Simulation summary

Within DFT (r2SCAN), VScC2 (P-6m2) is found to have a lowest optic-mode frequency ω_opt,min of 276 cm-1, a frequency of the highest optical mode at q = 0 neglecting LO–TO splitting of 771 cm-1 and a root mean square phonon frequency ω_rms of 451 cm-1.

Within DFT (r2SCAN), NbH (Cccm) is found to have a lowest optic-mode frequency ω_opt,min of 147 cm-1, a frequency of the highest optical mode at q = 0 neglecting LO–TO splitting of 1488 cm-1 and a local-mode frequency of hydrogen with the rest of the lattice clamped of 1309 cm-1.

Within r2SCAN+rVV10, TiO(SO4) (Cc) is found to have a lowest optic-mode frequency ω_opt,min of 85 cm-1, an ω_max(Γ) with LO–TO splitting of 1292 cm-1, a summed width of the hyperbolic frequency windows of 661 cm-1 and a lowest polar phonon frequency of 239 cm-1.

Al2NaKSe4 (I422) was studied in r2SCAN+rVV10, where its lowest optic-mode frequency ω_opt,min equals 46 cm-1, its ω_max(Γ) with LO–TO splitting equals 411 cm-1 and its Na vibrational wavenumber (in phase with its own images) equals 94 cm-1.

RhSrIO6 (P312) was studied in r2SCAN+rVV10, where its lowest optic-mode frequency ω_opt,min equals 134 cm-1, its ω_max(Γ) with LO–TO splitting equals 702 cm-1 and its summed width of the hyperbolic frequency windows equals 225 cm-1.

Ti4NiH5 (Cmc21) was studied in DFT (r2SCAN), where its lowest optic-mode frequency ω_opt,min equals 35 cm-1, its frequency of the highest optical mode at q = 0 neglecting LO–TO splitting equals 1419 cm-1 and its H vibrational wavenumber (in phase with its own images) equals 1267 cm-1.

Within PBEsol+U, LiCu5BeBF16 (P1) is found to have a lowest optic-mode frequency ω_opt,min of 76 cm-1, an ω_max(Γ) with LO–TO splitting of 1149 cm-1, a summed width of the hyperbolic frequency windows of 502 cm-1 and a lowest polar phonon frequency of 84 cm-1.

BiTbTe3 (R3m) was studied in r2SCAN+rVV10, where its lowest optic-mode frequency ω_opt,min equals 37 cm-1 and its ω_max(Γ) with LO–TO splitting equals 161 cm-1.

Within r2SCAN+rVV10, LiKSe (P4/nmm) is found to have a lowest optic-mode frequency ω_opt,min of 93 cm-1, an ω_max(Γ) with LO–TO splitting of 394 cm-1 and a summed width of the hyperbolic frequency windows of 99 cm-1.

Within r2SCAN+rVV10, Na3CaW4O7N5 (P1) is found to have a lowest optic-mode frequency ω_opt,min of 66 cm-1, an ω_max(Γ) with LO–TO splitting of 1087 cm-1, a summed width of the hyperbolic frequency windows of 663 cm-1 and a lowest polar phonon frequency of 66 cm-1.

Within r2SCAN+rVV10, SnS2C2N2 (P-1) is found to have a lowest optic-mode frequency ω_opt,min of 41 cm-1, an ω_max(Γ) with LO–TO splitting of 2182 cm-1, a summed width of the hyperbolic frequency windows of 257 cm-1 and a lowest polar phonon frequency of 56 cm-1.

Within DFT (r2SCAN), TlKF2 (Fm-3m) is found to have a lowest optic-mode frequency ω_opt,min of 51 cm-1 and a negative-permittivity bandwidth in the 30–330 cm⁻¹ range of 209 cm-1.

Within r2SCAN+D4, NbO2Cl (P2_1/m) is found to have a lowest optic-mode frequency ω_opt,min of 65 cm-1, an ω_max(Γ) with LO–TO splitting of 942 cm-1, a summed width of the hyperbolic frequency windows of 605 cm-1 and a lowest polar phonon frequency of 132 cm-1.